Calculated properties

formula, space group, method, result
Ge3MoN4, "P-1, no. 2", r²SCAN+rVV10, conventional cell volume 867.2 Å³; number of formula units Z 8; volume per atom 13.55 Å³
Hg6As2ICl2, P-1, r²SCAN+rVV10, cell volume V (11 atoms) 314.2 Å³
Ir4Tl4AlB, C2/m, LDA, volume of the conventional unit cell 343.4 Å³; number of formula units Z 2; volume per atom 17.17 Å³
Li2BF5, "C2/c, no. 15", r2SCAN, unit-cell volume (32 atoms) 417.0 Å³
ZnPdIrCa2, "Cm, no. 8", PBEsol, unit cell volume (Z = 2) 201.2 Å³
AlNiTi4, "I422, no. 97", r²SCAN+rVV10, unit cell volume 188.9 Å³; number of formula units Z 2
Sn2Cu2Ba, "C2/m, no. 12", SG4, unit cell volume 231.4 Å³; number of atoms in the cell 10
Li6Co7Al16, Fm-3m, PBEsol, volume of the conventional unit cell 1604 Å³; number of atoms in the cell 116
MgCaK2As2, "P-4m2, no. 115", vdW-DF3-opt1, unit-cell volume 172.4 Å³; number of atoms in the cell 6
Sn2InPd4Sb, "Pmm2, no. 25", N12, unit cell volume (8 atoms) 147.9 Å³
ZrY2Mg6, "P6/mmm, no. 191", PET-OMat-S (machine-learned potential), cell volume (9 atoms) 223.0 Å³; volume per atom 24.78 Å³
AlCu2Ni, "P2/m, no. 10", optB88-vdW, conventional cell volume 48.54 Å³; number of formula units Z 1